Computed values

Formula, Space group, Theory, Result
Co4Ge7Hf4, I4/mmm, r²SCAN, field gradient Vzz (Co) -3.45 ×10²¹ V/m²; field gradient's asymmetry (Co) 0.81; quadrupole coupling size (Co) 35.1 MHz; highest NQR line (Co) 6.99 MHz
BaBi2Al4O12, I4/m, r²SCAN, bulk over shear modulus 2.63; longitudinal sound speed 5.89 km/s; transverse sound speed 2.96 km/s; mean sound speed 3.32 km/s; Debye temperature 433 K; minimum lattice thermal conductivity 1.3 W/(m K)